r2SCAN gives AuCs2F6K [No. 83] a density of 5.01 g cm⁻³, a formation energy with respect to competing phases of 11 meV atom⁻¹ and a cohesive energy of 3.42 eV atom⁻¹.
PBE0@PBE predicts that As2O6Sr [No. 162] has a theoretical Eg (direct) of 6.386 eV.
r2SCAN+rVV10 predicts that CsP2Re2 [No. 139] has a density of 8.50 g cm⁻³, a formation energy with respect to competing phases of 104 meV atom⁻¹, a cohesive energy of 5.10 eV atom⁻¹ and a Fermi-level density of states of 0.51 per eV per atom.
PBEsol predicts that GaGeHPb [No. 156] has a V/N of 18.4 A^3/atom.
PBE predicts that Ga3Ti5 [No. 140] has a formation enthalpy of -0.43 eV atom⁻¹.
a learned potential, on a structure that the potential relaxed and DFT didn't gives H5Li4Tc6 [No. 166] a MLIP-relaxed volume (no DFT relaxation) of 9.92 A^3/atom, a ΔEf with both energy and relaxation from an ML potential instead of DFT of -0.194 eV atom⁻¹ and a ML-potential decomposition energy (negative if stable, structure relaxed by the potential and not by DFT) of 78 meV atom⁻¹.
isotropic Eliashberg theory in r2SCAN gives Ba2ZrNb4O9 [P4/mmm] an isotropic Eliashberg Tc of 0.0 K.
r2SCAN predicts that Na5O10Ru3 [No. 12] has a max. atomic moment of 1.45 Bohr magnetons and a net magnetization of 0.00 T.
r2SCAN predicts that stishovite (silicon dioxide) [No. 136] has an E − E(P6422) of 130.9 meV atom⁻¹.
PBEsol gives hexagonal Li3P [P63/mmc] (+1% biaxial strain in the (0001) plane) a lowest optical-branch frequency at the BZ center (negative for an imaginary mode) of 130.2 cm⁻¹.
r2SCAN predicts that Bi2O3Se2Sr2 [No. 5] has a theoretical electronic band gap of 1.86 eV.
r2SCAN gives CeEuN2 [No. 123] a density of 8.21 g cm⁻³, a formation energy with respect to competing phases of 49 meV atom⁻¹, a cohesive energy of 5.40 eV atom⁻¹ and a Fermi-level density of states of 0.93 per eV per atom.